Simulation summary

Compound, Symmetry, Case, Functional, E_f [eV per atom]
AlSb0.364As0.636, F-43m, random alloy, r²SCAN+rVV10, -0.4